First-principles data

DFT-r2SCAN run on Ca3 Cd1 O4 in Pm-3m finished: density = 4.54 g/cm³, energy above competing phases = 2 meV/atom, cohesive energy = 5.07 eV/atom
DFT-r2SCAN run on Eu2 O7 Ta2 in Cmcm finished: magnetic moment = 1.25 μB per atom
r2SCAN+D4 run on Ag3PS4 in Pmn21, +1% biaxial strain in the (100) plane, other dimensions held finished: energy relative to the unstrained cell = 1.548 meV/atom, mean in-plane stress, positive in tension = 1.145 GPa
r2SCAN+rVV10 with HSE06 band edges run on ordered AgInTe0.5Se1.5 in C2, point defect V_Se, Wyckoff position 2b at (0, 0.76, 0.5) (remark: further charges may be stable) finished: transition level above valence band (+2/0) = 0.06 eV, transition level below conduction band (+2/0) = 0.87 eV